ScTlSe2 in R-3m by r2SCAN → volume of the unit cell (hexagonal axes, Z = 3) 313.9 Å³
BaPtIn5 in P4/mmm by WC → volume of the unit cell (Z = 1) 181.0 Å³, volume per atom 25.85 Å³
NaIr2B2 in I4/mmm by r2SCAN → volume of the unit cell (10 atoms) 156.3 Å³, volume per atom 15.63 Å³
Y2C in P63/mmc by SOGGA → volume of the unit cell (Z = 2) 134.9 Å³
Y2AgF8 in C2/m by optB88-vdW → volume of the unit cell 320.6 Å³, number of formula units Z 2, volume per atom 14.57 Å³
SbOBr in P4/nmm by HSE06 (remark: doubtful: it relaxed to a cell whose proportions differ from the given one's by over 8%) → volume of the unit cell (6 atoms) 133.4 Å³
HfTi2C3 in I4/mmm by MACE-MPA-0 (machine-learned potential) → volume of the unit cell (12 atoms) 133.5 Å³
Ba2Ca2Zn2Bi3As in Cm by MACE-MPA-0+D3(BJ) (machine-learned potential) → volume of the unit cell (Z = 2) 612.4 Å³
cubic SrZrO3 in Pm-3m by PBE → volume of the unit cell 72.64 Å³, number of formula units Z 1
zinc-blende InSb in F-43m by PBE → volume of the unit cell (Z = 4) 292.2 Å³
Cr5Re2 in I4/mmm by r2SCAN → volume of the unit cell 171.7 Å³, number of atoms in the cell 14
Zr3Pd4As4 in I-42m by HSE06 → volume of the unit cell (Z = 2) 441.2 Å³
Cs3Fe2AuAl2H12 in P-1 by r²SCAN+rVV10 → volume of the unit cell (Z = 1) 327.0 Å³, volume per atom 16.35 Å³
Sn3SiGe4 in P-43m by PBEsol → volume of the unit cell 212.7 Å³, number of formula units Z 1
Tl2LuYTe4 in I-42m by r²SCAN+rVV10 → volume of the unit cell (16 atoms) 549.3 Å³, volume per atom 34.33 Å³
LuCoSi in P4/nmm by HISS → volume of the unit cell (Z = 2) 97.63 Å³, volume per atom 16.27 Å³